DFT results

AsClGaLi in I212121, no. 24 (+1% biaxial strain parallel to (010)) was studied in PET-MAD-S 1.6+D3(BJ) (machine-learned potential), where its softest optical mode frequency at q = 0 (negative if unstable) equals 73.40 cm^-1. Within PBEsol, cadmium telluride (CdTe) (-1% biaxial strain parallel to (001)) is found to have a softest optical mode frequency at q = 0 (negative if unstable) of 142.7 cm^-1. Within MACE-MPA-0 (machine-learned potential), CaLiMg2 in P4/mmm, no. 123 (+2.4% biaxial strain parallel to (001)) is found to have a softest optical mode frequency at q = 0 (negative if unstable) of 134.4 cm^-1. N4TaTiZr2 in P4/mmm, no. 123 was studied in PBEsol, where its softest optical mode frequency at q = 0 (negative if unstable) equals 132.8 cm^-1, its e-ph resistivity at 300 K (I ∥ ab) equals 27.20 μΩ-cm, its phonon-limited resistivity along the c axis at 300 K equals 21.52 μΩ-cm, its electron-phonon interaction constant lambda equals 1.479 and its 300 K electron mean free path equals 2.689 nm.